Computed values

compound & symmetry & system & functional & remark & result \\
\hline
Cu$_2$MgSiSeS$_3$ & Cm & missing Mg atom (VMg), at the defect's most favorable μ limit & r2SCAN with HSE06 band edges & - & E$_f$(q = +2, E$_F$ = E$_{VBM}$) 2.82 eV; E$_f$(q = 0, E$_F$ = E$_{VBM}$) 2.46 eV; E$_f$(q = -1, E$_F$ = E$_{VBM}$) 2.56 eV; E$_f$(q = -2, E$_F$ = E$_{VBM}$) 3.09 eV \\
Ca3Mg5Si8O24 & P1 & - & HSE06 hybrid DFT & - & magnetization M 0.00 μB/atom \\
(111)-oriented Ba$_2$CaReO$_6$ surface & P$\bar{1}$ & top layer a half-occupied layer of Ca, then Ba & r2SCAN meta-GGA & - & displacement of surface calcium atoms away from the middle of the slab -0.14 angstrom \\
RbLiSnCl6 & P312 & at 3 GPa & PET-OMat-S (machine-learned potential) & - & cell volume per atom 26.7 Å³ per atom \\
Ag4SeF2 & P21/m & - & MS-B86bl & - & computed energy gap 0.00 eV \\
BiCrBPTe$_6$ & R$\bar{3}$ & - & r2SCAN+rVV10 & - & cell volume per atom 29.4 Å³ per atom \\
Cs$_3$CdH$_5$ & I4/mcm & - & r2SCAN meta-GGA & - & elastic modulus c$_{11}$ 20.5 GPa; elastic modulus c$_{12}$ 7.3 GPa; elastic modulus c$_{13}$ 8.9 GPa; elastic modulus c$_{33}$ 26.7 GPa; elastic modulus c$_{44}$ 10.4 GPa; elastic modulus c$_{66}$ 9.5 GPa \\
Sr$_3$TbRhO$_6$ & R$\bar{3}$c & - & r2SCAN meta-GGA & - & Bader volume averaged over Sr sites 16.2 Å³; Bader volume averaged over Tb sites 14.4 Å³; Bader volume averaged over Rh sites 11.5 Å³; Bader volume averaged over O sites 13.7 Å³ \\
α-V$_2$O$_5$ & Pmmn & shear strain of +0.75% between the [010] and [100] directions & HSE06+BSE & - & binding energy of the lowest zero-momentum exciton 1.207 eV; energy of the lowest optically active exciton 2.986 eV \\
La$_4$N$_2$Se$_3$ & C2/c & Mg dopant on a La site (MgLa), frac. coords [0.16, 0.42, 0.57], Wyckoff symbol 8f & HSE06 hybrid DFT & - & transition level ε(+3/+2) measured from the VBM 0.75 eV; transition level ε(+3/+2) measured down from the CBM 1.64 eV \\
Mn$_2$NiAl & I$\bar{4}$m2 & - & r2SCAN meta-GGA & - & magnitude of the Al quadrupole coupling constant 0.220 MHz; maximum aluminum nuclear quadrupole resonance (NQR) frequency 0.066 MHz \\
Sb4Se3 & R-3m & - & r2SCAN+rVV10 & - & Sb RMS displacement per axis at 0 K 0.045 angstrom; Se RMS displacement per axis at 0 K 0.047 angstrom \\
VB$_2$ & R$\bar{3}$m & uniaxial [0001] strain of +1.6% & DFT (PBEsol) & - & softest optical mode frequency at q = 0 (negative if unstable) 278.7 cm-1 \\
diamond-cubic Ge & Fd$\bar{3}$m & substitutional Al impurity (AlGe) & HSE06 hybrid DFT & - & magnetic moment (q = -1) 0 μ_B \\
SnMoS$_2$Se$_2$ & P$\bar{6}$m2 & - & optB86b-vdW & - & cell volume per atom 21.3 Å³ per atom \\
YAg$_2$Al$_2$ & I4/mmm & - & r2SCAN meta-GGA & - & magnitude of the Al quadrupole coupling constant 2.81 MHz; maximum aluminum nuclear quadrupole resonance (NQR) frequency 0.842 MHz \\
ZrMnFe & Amm2 & - & r2SCAN meta-GGA & - & elastic modulus c$_{44}$ 76.5 GPa; elastic modulus c$_{55}$ 74.4 GPa; elastic modulus c$_{66}$ 72.1 GPa \\
Li3In3SiTe4Se4 & P-4 & (102) surface & r2SCAN+rVV10 & may be polar & E$_{surf}$ 0.52 J m-2 \\
RbAgZnO$_2$ & I4mm & - & N12 & - & softest optical mode frequency at q = 0 (negative if unstable) 31.45 cm-1 \\
Na2TlAsSe4 & I-42m & - & r2SCAN-L & - & cell volume per atom 29.4 Å³ per atom \\
BaDyCuTe$_3$ & Cmcm & T/K = 600 & r2SCAN+rVV10 & - & phononic part of the thermal conductivity 0.81 W m-1 K-1; isotopically pure lattice thermal conductivity 0.81 W m-1 K-1; lattice contribution to the thermal conductivity with 100 nm grains 0.71 W m-1 K-1; lattice heat diffusivity 0.60 mm²/s; heat capacity at constant volume (C$_v$) 1.34 MJ/(m³ K); heat-capacity-weighted anharmonic linewidth-to-frequency ratio in percent 6.3 \\
CsSrInI6 & P312 & - & PET-MAD-S 1.6 (machine-learned potential) & - & softest optical mode frequency at q = 0 (negative if unstable) 11.00 cm-1 \\
AgHfF$_6$ & Fm$\bar{3}$m & - & r2SCAN meta-GGA & - & d$_{NN}$(Hf–F) 2.00 angstrom; d$_{NN}$(Ag–F) 2.20 angstrom \\
(010)-oriented CaGe surface & Cmcm & - & r2SCAN+rVV10 & - & electron work function 2.09 eV \\